{"formula": "Ag3SbO3", "sg": "P-31m", "xc": "PET-MAD, harmonic, at constant volume, on a structure that the potential relaxed and DFT didn't", "MLIP harmonic CV(298 K) [J/(mol K)]": 144.2}
{"formula": "HfMnSi", "sg": "Pnma", "xc": "DFT-r2SCAN", "hull distance [meV atom⁻¹]": 0.0, "cohesion energy [eV/atom]": 5.48, "density of states at the Fermi energy [per eV per atom]": 0.24, "unrenormalised electronic heat capacity coefficient [mJ/(mol K²)]": 1.71, "volumetric mass density [g/cm³]": 9.26, "formation enthalpy with spin-orbit coupling [eV/atom]": -0.725}